Computed values

| Crystal | Space group | System | Functional | Result |
|---|---|---|---|---|
| monoclinic VTiSr$_2$O$_6$ | C2/m, #12 | - | HSE | sizes of the largest moments within atomic spheres (V) 0.77 μB |
| TiNbMo4 | Cmmm | - | r²SCAN | colour CIELAB (L*) 81; colour CIELAB (a*) 0.00; colour CIELAB (b*) -1; colour CIELAB (C*) 1 |
| monoclinic TaBa$_2$Li$_3$N$_4$ | C2/c, #15 | - | r²SCAN | highest phonon frequency 843 cm-1; highest longitudinal phonon frequency at gamma 839 cm-1; mean phonon frequency 321 cm-1; Debye temperature of the mean phonon frequency 616 K; widest phonon gap 100 cm-1; zero point energy 59.7 meV/atom |
| monoclinic C$_{14}$H$_{16}$O$_3$ | P2$_1$/m, #11 | - | r2SCAN with spin–orbit coupling | valence spin splitting 0.00 meV; valence spin splitting coefficient α 0.00 eV Å; conduction spin splitting 0.00 meV; conduction spin splitting coefficient α 0.00 eV Å |
| rhombohedral NbTiAgSrO$_6$ | R3, #146 | - | r²SCAN | magnetic moment 0.00 μB/atom |
| C54 TiSi2 | Fddd | +1.2% uniaxial strain along [001] | PET-OMat-S (machine-learned potential) | energy relative to the unstrained cell 2.234 meV/atom; uniaxial stress, positive in tension 4.018 GPa |
| tetragonal SnGa$_3$Zn$_4$Sr$_2$ | P$\bar{4}$m2, #115 | - | HSE | calculated band gap 0.00 eV |
| tetragonal Ti$_5$Sr$_5$O$_{13}$ | P4/m, #83 | double counting: fixed, bands: r2scan, kelvin: 600 | r2SCAN+DMFT at 600 K with a fixed double counting | magnetic ions' share of the states at the poorer edge of the gap by DMFT, taken as 0 if there is no gap or a wide band sets it 0.00 % |
| CsKCd2SPo2 | Cm | - | HSE | mean distance from Cs to its 2 nearest neighbours 3.486 Å; mean distance from K to its 2 nearest neighbours 3.129 Å |
| monoclinic MnLi$_3$SbO$_6$ | C2, #5 | - | r2SCAN+U | electrons per atom (filled shells, Mn 3d) 4.8; band centre from the valence band top (filled shells, Mn 3d) -3.35 eV; electrons per atom (filled shells, Sb 5s) 0.7; band centre from the valence band top (filled shells, Sb 5s) -7.39 eV; electrons per atom (filled shells, Sb 5p) 1.0; band centre from the valence band top (filled shells, Sb 5p) -4.24 eV |
| rhombohedral ordered Cs$_2$S$_{0.5}$Se$_{0.5}$ | R$\bar{3}$m, #166 | - | RS-DDH | calculated smallest direct gap 3.853 eV |
| monoclinic Cu$_2$Ni$_3$W | Cm, #8 | - | r²SCAN | volume 11.6 Å³/atom |